First-principles data

UAl$_{2}$Ba$_{3}$O$_{8}$ in P-3m1, #164 by HSE06 -> size of the largest magnetic moment inside any uranium atomic sphere 1.66 μ_B
NiCuLa$_{2}$O$_{6}$ in P-1, #2 by HSE06 -> size of the largest magnetic moment inside any copper atomic sphere 0.95 μ_B, size of the largest magnetic moment inside any nickel atomic sphere 0.84 μ_B, size of the largest magnetic moment inside any oxygen atomic sphere 0.12 μ_B
VPN$_{3}$ in Amm2, #38 by HSE06 -> size of the largest magnetic moment inside any vanadium atomic sphere 0.86 μ_B
Ag$_{2}$Na$_{3}$Cl$_{6}$ in R-3m, #166 by HSE06 -> size of the largest magnetic moment inside any chlorine atomic sphere 0.23 μ_B, size of the largest magnetic moment inside any silver atomic sphere 0.20 μ_B